DFT-r2SCAN run on Y2PtCu3Ge4 [P-4m2, no. 115] finished: reflectance (450 nm) = 53 %, reflectance (550 nm) = 51 %, reflectance (633 nm) = 55 %, reflectance (650 nm) = 56 %
DFT-r2SCAN run on HfTaCo2H6 [Amm2, no. 38] finished: resistivity times mean free path along worst axis = 45.6 ×10⁻¹⁶ Ω m²